Simulation summary

Task: estimate the PBE result for the Hf-Au-In compound Hf2Au3In3 [P-4m2].
Answer: cell volume V (8 atoms) 162.3 Å³ and volume per atom 20.29 Å³

Q: What does r2SCAN give for the Nb-Ir-Al compound NbIrAl2 [P4/mmm]?
A: The cell volume V is 60.06 Å³ and the number of formula units Z is 1.

Task: estimate the r2SCAN result for the titanium nitride Ti3N4 [P63/m].
Answer: cell volume V 166.3 Å³, number of formula units Z 2 and volume per atom 11.88 Å³

Q: What does TM give for L10 NiPt?
A: The cell volume V (2 atoms) is 25.76 Å³.